Crystal; Symmetry; System; Functional; Remark; Result; observed
ZnSiAsP; Cc; hole-type charge carriers; r2SCAN + spin-orbit coupling; -; "maximum S²σ/τ at 300 K 12 ×10¹⁰ W/(m K² s); maximum S²σ/τ at 600 K 42 ×10¹⁰ W/(m K² s); maximum S²σ/τ at 900 K 76 ×10¹⁰ W/(m K² s)"; -
potassium sodium thallium chloride K₂Na₃TlCl₆; C2/m; -; r2SCAN+rVV10; -; "hull distance 25 meV atom⁻¹; cohesion energy 3.30 eV/atom; ρ_calc 3.00 g cm⁻³; DFT+SOC formation energy -2.000 eV/atom"; -
Bi2Sn4Se7; C2/m; -; r2SCAN + spin-orbit coupling; The undoped crystal's own electrons and holes change the coefficient by 10 μV/K or more up to 10²⁰ per cm³ at 300 K, up to 10²⁰ at 600 K and up to 10²¹ at 900 K, and the second set's often at heavier doping and lower temperature too. Those values, of which some even have their sign reversed, hang on the overlap, and on giving electrons and holes the same relaxation time. r2SCAN can close a real gap. HSE06 gives these bands no gap; "ratio of electrical conductivity to relaxation time at 300 K without doping 11 ×10¹⁸ per Ω m s; ratio of electrical conductivity to relaxation time at 600 K without doping 20 ×10¹⁸ per Ω m s; ratio of electrical conductivity to relaxation time at 900 K without doping 27 ×10¹⁸ per Ω m s"; -
strontium yttrium aluminum oxide SrYAl₃O₇; Cmm2; n-type conduction; r2SCAN + spin-orbit coupling; -; "maximum S²σ/τ at 300 K 2.8 ×10¹⁰ W/(m K² s); maximum S²σ/τ at 600 K 7.7 ×10¹⁰ W/(m K² s); maximum S²σ/τ at 900 K 13 ×10¹⁰ W/(m K² s)"; -
MnCr₂Se₃S; Cm; T = 600 K; r²SCAN; -; "κ-weighted median phonon group velocity for transport along the least conductive direction 1.6 km/s; κ-weighted median phonon lifetime for transport along the least conductive direction 5.2 ps"; -
niobium silver germanide NbAgGe₂; P4/nmm; -; BEEF-vdW; -; cell volume per atom 17.3 Å^3/atom; -
TlLa2IO8; C2/m; -; r²SCAN; -; "electric field gradient V_zz at Tl -74.7 ×10²¹ V/m²; asymmetry parameter of the electric field gradient at Tl 0.39; electric field gradient V_zz at La -12.8 ×10²¹ V/m²; asymmetry parameter of the electric field gradient at La 0.44; size of the La NMR quadrupolar coupling C_Q 63.6 MHz; highest nuclear quadrupole resonance frequency of lanthanum 13.4 MHz"; -
YRh3SiB; P-6m2; -; r²SCAN; -; cell volume per atom 14.6 Å^3/atom; -
cobalt iron protactinium oxide Co₂FePaO₆; R3; -; r2SCAN+U; -; "hull distance 70 meV atom⁻¹; ρ_calc 7.14 g cm⁻³; DFT+SOC formation energy -2.255 eV/atom"; -
inverse spinel MgFe₂O₄; Imma; -; HSE06+D3; D3 may have made this false; heat of formation -2.15 eV/atom; MgFe2O4 (magnesioferrite, cubic, Fd-3m): formation enthalpy = -1430 kJ/mol (298 K)
intermetallic Ti₂Pt₉Al; P4/mmm; -; r²SCAN; -; "reflectance at a wavelength of 450 nm 63 %; reflectance at a wavelength of 550 nm 64 %; reflectance at a wavelength of 633 nm 60 %; reflectance at a wavelength of 650 nm 59 %"; -
yttrium rhodium silicide Y₂RhSi₂; P4/mbm; -; r²SCAN; -; "electric field gradient V_zz at Y 2.12 ×10²¹ V/m²; asymmetry parameter of the electric field gradient at Y 0.13; electric field gradient V_zz at Rh -1.87 ×10²¹ V/m²; asymmetry parameter of the electric field gradient at Rh 0.00; electric field gradient V_zz at Si -2.91 ×10²¹ V/m²; asymmetry parameter of the electric field gradient at Si 0.77"; -
SrNi2Si2N; I4/mmm; +3% uniaxial strain along [100]; r²SCAN; -; cell volume per atom 14.6 Å^3/atom; -
intermetallic Ag₃In₄; P3̄; -; r²SCAN; -; heat of formation 0.00 eV/atom; -
intermetallic Y₄MnIn; C2/m; -; r²SCAN; -; "nearest-neighbour Mn–Mn distance 2.44 angstrom; closest Y–Mn contact distance 2.88 angstrom; closest Y–In contact distance 3.20 angstrom"; -
AlBAs₂; R3m; -2% uniaxial deformation along [11̄00]; r²SCAN; -; cell volume per atom 18.1 Å^3/atom; -